Cs$_{2}$HgPdCl$_{6}$ (space group I4/mmm, tetragonal), electron carriers by r2SCAN with spin–orbit coupling (remark: The undoped crystal's own electrons and holes change the coefficient by 10 μV/K or more up to 10¹⁸ per cm³ at 900 K, and the second set's often at heavier doping and lower temperature too. Those values hang on the gap, and on giving electrons and holes the same relaxation time. r2SCAN usually makes a gap too narrow. HSE06 gives these bands a gap of 2.15 eV) -> S (900 K, doping 1e+18 cm⁻³) -524 μV/K, S (900 K, doping 1e+19 cm⁻³) -521 μV/K, S (900 K, doping 1e+20 cm⁻³) -326 μV/K, S (900 K, doping 1e+21 cm⁻³) -136 μV/K
ScZrRhCu (space group F$\bar{4}$3m, cubic), (001)-plane biaxial strain: +2.25% by LDA+SOC -> calculated electronic band gap 0.00 eV
CuPdAs (space group P4/nmm, tetragonal), same cell size and shape as RhPdAs by r2SCAN meta-GGA -> (ρλ)_c 11.23 10⁻¹⁶ Ω m²
BiMgTeO$_{6}$ (space group P$\bar{3}$1c, trigonal) by r2SCAN meta-GGA -> heat of formation -1.52 eV/atom